According to Meep, on r²SCAN+U with the gap of HSE06, NbO10V3 (P4/n, no. 85) has a wire-grid extinction ratio at 248 nm of 37.9 dB and a wire-grid transmittance at 248 nm of 42 %.